First-principles data

r²SCAN gives monoclinic NpTi2O6 (C2/m) a hole effective mass mh* at 13° from [001] of 18 m₀ and a hole eff. mass (13° from bc-plane normal) of 45 m₀.

r2SCAN+rVV10 gives orthorhombic PbUS3 (Pnma) a current spin polarisation P of 100 %.

r²SCAN predicts that hexagonal Ti5Ru (P63/mmc) has a Fermi-level density of states of 1.02 per eV per atom.

r²SCAN predicts that Ba3Er2O5F2 (I4/mmm) has a me* of 0.55 m₀.

OFR2 gives cubic IrRhZnAl (F-43m) (biaxial ε∥ = -1.6%, (110) plane) a mean atomic volume of 13.0 A^3/atom.

r²SCAN predicts that hexagonal HfMnB4 (P6/mmm) has an interband ε2 at 0.5 eV of 56, an interband ε2 at 0.75 eV of 41, an interband ε2 at 1 eV of 33, an interband ε2 at 1.25 eV of 31, an interband ε2 at 1.5 eV of 25 and an interband ε2 at 2 eV of 21.

r2SCAN + SOC predicts that holes in CuIn5Se4S4 (P-42m) (remark: The undoped crystal's own electrons and holes change the coefficient by 10 μV/K or more up to 10¹⁹ per cm³ at 600 K and up to 10²⁰ at 900 K, and the second set's often at heavier doping and lower temperature too. Those values, of which some even have their sign reversed, hang on the gap, and on giving electrons and holes the same relaxation time. r2SCAN usually makes a gap too narrow. HSE06 gives these bands a gap of 1.34 eV; The holes are so heavy that they may hop rather than move in bands, which the calculation assumes) has a Seebeck coefficient (1e+18 cm⁻³ doping, 900 K) of -299 μV/K, a Seebeck coefficient (1e+20 cm⁻³ doping, 900 K) of 396 μV/K and a Seebeck coefficient (1e+21 cm⁻³ doping, 900 K) of 242 μV/K.

r²SCAN gives monoclinic CaCuP4O12 (C2/c) (absolute temperature 300 K) a cubic-to-harmonic force ratio in percent at classical thermal displacements of 13.

r2SCAN+rVV10 gives monoclinic C10H10Cl4MnN2 (C2/c) an absolute value of the nuclear quadrupole coupling constant of manganese of 13.4 MHz and a highest Mn NQR frequency of 3.92 MHz.

r²SCAN gives orthorhombic MgRh6Zn5 (Immm) a Drude plasma frequency of 6.35 eV, a vF,rms of 6.65 ×10⁵ m/s, a ρ0 × λ of 8.42 ×10⁻¹⁶ Ω m², a plasma frequency along the direction where it is lowest of 6.24 eV, a Drude plasma energy (maximum over directions) of 6.55 eV and a ρλ along the most favorable axis of 8.02 ×10⁻¹⁶ Ω m².

r²SCAN gives CaAgSe2 (P1) a crystal density of 5.19 g/cm3, a decomposition energy (negative if stable) of 40 meV/atom, a cohesion energy of 3.68 eV per atom and an electronic DOS g(EF) of 0.03 per eV per atom.

r2SCAN+U+rVV10 gives RbSn2VBr8 (P-1) a hole eff. mass (22° from bc-plane normal) of 1.9 m₀, a hole mass 16° off [11−1] of 2.4 m₀ and an effective hole mass at 19 degrees from the direction perpendicular to the a–c plane of 8.8 m₀.